First-principles data

At the r2SCAN level, GaAlSSe2 (Cc) shows a conventional cell volume (Z = 4) of 485.2 Å³.
According to LDA, B$_2$NP (R3m, #160) has a conventional cell volume (hexagonal axes, Z = 6) of 203.5 Å³.
According to r²SCAN+U, TiVO$_4$ (I4$_1$md, #109) has a conventional cell volume (24 atoms) of 243.1 Å³.
According to PBEsol, A15 Cr$_3$Pt has a conventional cell volume (Z = 2) of 98.21 Å³.
At the vdW-DF3-opt2 level, Hg4Cu4As3P (I4mm) shows a conventional cell volume of 441.1 Å³ and a number of atoms in the cell of 24.
According to BLYP, Cd2HgZnTe4 (P3m1) has a conventional cell volume of 298.9 Å³ and a number of formula units Z of 1.
According to r2SCAN, Rb$_3$Au$_2$Br (Cmmm, #65) has a conventional cell volume of 468.7 Å³ and a number of atoms in the cell of 12.
At the r²SCAN+rVV10 level, KNaP$_2$O$_6$ (P1, #1) shows a conventional cell volume of 142.0 Å³ and a number of formula units Z of 1.
At the r²SCAN+rVV10 level, Si$_3$O$_5$S (C2/m, #12) shows a conventional cell volume of 1402 Å³ and a number of atoms in the cell of 72.
At the HSE06 level, Cd$_2$Zn$_3$Se$_3$Te$_2$ (R3m, #160) shows a conventional cell volume (hexagonal axes, 30 atoms) of 833.2 Å³ and a volume per atom of 27.77 Å³.
At the LDA level, Ge2SbInS5 (P3m1) shows a conventional cell volume (18 atoms) of 368.0 Å³.
According to PBE, CuZn$_6$O$_7$ (Imm2, #44) has a conventional cell volume (28 atoms) of 345.2 Å³ and a volume per atom of 12.33 Å³.
At the LDA level, ScGa$_3$N$_4$ (P$\bar{4}$3m, #215) shows a conventional cell volume of 94.11 Å³, a number of formula units Z of 1 and a volume per atom of 11.76 Å³.
At the PBEsol level, NbMoS4 (Pmn21) shows a conventional cell volume of 209.1 Å³, a number of formula units Z of 2 and a volume per atom of 17.43 Å³.
At the PET-MAD-S 1.6 (machine-learned potential) level, AlBSb$_2$ (R3m, #160) shows a conventional cell volume (hexagonal axes, Z = 6) of 565.4 Å³.
According to revPBE, chalcopyrite lithium indium telluride has a conventional cell volume (16 atoms) of 566.9 Å³.